DFT results

* W2Ru7Ni [P3m1]: HSE06 volume of the conventional unit cell 135.4 Å³, number of formula units Z 1
* As₂S₆TiTl₂ [P3̄]: PET-MAD-S 1.6 (machine-learned potential) volume of the conventional unit cell (Z = 1) 273.3 Å³